DFT results

Calculations on CdZnSeTe (R3m) with PBEsol yield a cell volume (hexagonal axes) of 270.3 Å³ and a number of formula units Z of 3.
Calculations on Sr$_4$GeAs$_4$ (P$\bar{4}$3n, No. 218) with r²SCAN+rVV10 yield a unit cell volume (Z = 8) of 2089 Å³ and a volume per atom of 29.02 Å³.
Calculations on ordered Sn$_{0.5}$Ge$_{0.5}$Te (R$\bar{3}$m, No. 166) with PBEsol yield a cell volume V (hexagonal axes, 12 atoms) of 340.1 Å³.
Calculations on KAlTe$_2$ (C2/c, No. 15) with r²SCAN+rVV10 yield a volume of the conventional unit cell (64 atoms) of 2248 Å³.